DFT results

Calculations on face-centered cubic Al(110) deposited on orthorhombic Cu2ZnSiS4(010) with r2SCAN+rVV10 (remark: this method failed a lab check: work of separation) yield a work of separation of 0.829 J/m². With r2SCAN, we obtain for orthorhombic perovskite silver metaniobate [Pbcm] a formation energy of -2.08 eV per atom. Calculations on Ca7H12Cl2 [P-6] with r2SCAN shifted to the HSE06 gap yield an onset of direct absorption at 1 per μm of 5.01 eV, a calculated onset above band gap of 0.18 eV, an onset of direct absorption at 10 per μm of 5.18 eV, a direct absorption at 589 nm of 0.00 per μm and an efficiency of an ideal solar cell 0.5 μm thick by direct absorption of 0.0 %. Calculations on Zr2W2C3 [R-3m] with HSE06 yield a formation energy of -0.56 eV per atom.